DFT-HSE06 gives CeV2O6(IO3) (Pbcm) a calculated band-gap energy of 1.76 eV.

DFT-r2SCAN gives parkerite-type Ni3Bi2Se2 a minimum Ni–Se interatomic distance of 2.29 Å and a minimum Ni–Bi interatomic distance of 2.74 Å.

DFT-r2SCAN gives Ca2PtCu3Ga4 (P-4m2) a R(450 nm) of 65 %, a R(550 nm) of 73 %, a R(633 nm) of 75 % and a R(650 nm) of 74 %.

DFT-r2SCAN predicts that Wadsley–Roth Nb9VO25 has a splitting of the top two valence bands of 0.00 eV.